Formula  Space group  Method  Result
Li2Ba3PaO6  No. 164  DFT (r2SCAN)  2p orbital population per O atom (occupied states) 5.0; centroid of the occupied O 2p PDOS (E_F = 0) -4.30 eV
PuNi2GeH  No. 63  DFT (r2SCAN)  6d orbital population per Pu atom (occupied states) 2.5; centroid of the occupied Pu 6d PDOS (E_F = 0) -3.63 eV; 5f orbital population per Pu atom (occupied states) 5.4; centroid of the occupied Pu 5f PDOS (E_F = 0) -1.19 eV; 3d orbital population per Ni atom (occupied states) 8.9; centroid of the occupied Ni 3d PDOS (E_F = 0) -2.08 eV
SrLaAgS3  No. 63  r2SCAN+rVV10  4d orbital population per Ag atom (occupied states) 9.8; mean energy of the filled silver 4d states measured from the valence band edge -3.68 eV; 5d orbital population per La atom (occupied states) 1.9; 4f orbital population per La atom (occupied states) 0.2; mean energy of the filled lanthanum 4f states measured from the valence band edge -1.20 eV; 3p orbital population per S atom (occupied states) 5.0
Sc2AuGe2  P4/mbm  DFT (r2SCAN)  3d orbital population per Sc atom (occupied states) 1.9; centroid of the occupied Sc 3d PDOS (E_F = 0) -2.03 eV; 5d orbital population per Au atom (occupied states) 9.6; centroid of the occupied Au 5d PDOS (E_F = 0) -5.23 eV; 4s orbital population per Ge atom (occupied states) 1.4; centroid of the occupied Ge 4s PDOS (E_F = 0) -9.24 eV
ordered CaPtIn1.5Ga0.5  No. 8  DFT (r2SCAN)  5d orbital population per Pt atom (occupied states) 9.1; centroid of the occupied Pt 5d PDOS (E_F = 0) -3.41 eV; 5s orbital population per In atom (occupied states) 1.2; centroid of the occupied In 5s PDOS (E_F = 0) -5.79 eV; 5p orbital population per In atom (occupied states) 2.4; centroid of the occupied In 5p PDOS (E_F = 0) -2.95 eV
LuHfF7  No. 4  DFT (r2SCAN)  5d orbital population per Lu atom (occupied states) 0.9; mean energy of the filled lutetium 5d states measured from the valence band edge -2.89 eV; 4f orbital population per Lu atom (occupied states) 14; mean energy of the filled lutetium 4f states measured from the valence band edge -0.28 eV; 5d orbital population per Hf atom (occupied states) 1.4; mean energy of the filled hafnium 5d states measured from the valence band edge -3.24 eV
Mg2PdPt6  No. 136  DFT (r2SCAN)  4d orbital population per Pd atom (occupied states) 9.4; centroid of the occupied Pd 4d PDOS (E_F = 0) -2.80 eV; 5d orbital population per Pt atom (occupied states) 9.1; centroid of the occupied Pt 5d PDOS (E_F = 0) -3.15 eV
La5Pd5Au2  No. 12  DFT (r2SCAN)  5d orbital population per La atom (occupied states) 2.0; centroid of the occupied La 5d PDOS (E_F = 0) -2.35 eV; 4f orbital population per La atom (occupied states) 0.2; centroid of the occupied La 4f PDOS (E_F = 0) -2.35 eV; 4d orbital population per Pd atom (occupied states) 9.3; centroid of the occupied Pd 4d PDOS (E_F = 0) -3.13 eV
Ba5PdAg2O  No. 36  DFT (r2SCAN)  2p orbital population per O atom (occupied states) 5.3; centroid of the occupied O 2p PDOS (E_F = 0) -3.67 eV
LaY6Ni3  No. 36  DFT (r2SCAN)  3d orbital population per Ni atom (occupied states) 8.9; centroid of the occupied Ni 3d PDOS (E_F = 0) -2.10 eV
Ca5Sb3O  No. 140  r2SCAN+rVV10  5s orbital population per Sb atom (occupied states) 1.8; centroid of the occupied Sb 5s PDOS (E_F = 0) -8.76 eV; 5p orbital population per Sb atom (occupied states) 4.8; centroid of the occupied Sb 5p PDOS (E_F = 0) -1.87 eV; 2p orbital population per O atom (occupied states) 5.4; centroid of the occupied O 2p PDOS (E_F = 0) -3.85 eV
Rh2TeO6  P42/mnm  DFT (r2SCAN)  2p orbital population per O atom (occupied states) 4.9; mean energy of the filled oxygen 2p states measured from the valence band edge -4.99 eV
K2BiAuCl6  No. 1  r2SCAN+rVV10  3p orbital population per K atom (occupied states) 6.0; mean energy of the filled potassium 3p states measured from the valence band edge -12.10 eV; 6s orbital population per Bi atom (occupied states) 2.0; mean energy of the filled bismuth 6s states measured from the valence band edge -9.11 eV; 6p orbital population per Bi atom (occupied states) 1.9; 5d orbital population per Au atom (occupied states) 9.6
MnPd15Au4  No. 123  DFT (r2SCAN)  3d orbital population per Mn atom (occupied states) 5.4; centroid of the occupied Mn 3d PDOS (E_F = 0) -2.80 eV; 4d orbital population per Pd atom (occupied states) 9.3; centroid of the occupied Pd 4d PDOS (E_F = 0) -2.36 eV; 5d orbital population per Au atom (occupied states) 9.7; centroid of the occupied Au 5d PDOS (E_F = 0) -3.99 eV
Mn2Sb2O7  No. 227  r2SCAN+U  3d orbital population per Mn atom (occupied states) 5.1; mean energy of the filled manganese 3d states measured from the valence band edge -2.73 eV; 5s orbital population per Sb atom (occupied states) 0.6; mean energy of the filled antimony 5s states measured from the valence band edge -10.24 eV; 5p orbital population per Sb atom (occupied states) 1.1; mean energy of the filled antimony 5p states measured from the valence band edge -6.85 eV
K2AuOH  P21/m  DFT (r2SCAN)  3p orbital population per K atom (occupied states) 6.0; mean energy of the filled potassium 3p states measured from the valence band edge -12.60 eV; 5d orbital population per Au atom (occupied states) 9.9; mean energy of the filled gold 5d states measured from the valence band edge -1.56 eV; 2p orbital population per O atom (occupied states) 5.2; mean energy of the filled oxygen 2p states measured from the valence band edge -1.81 eV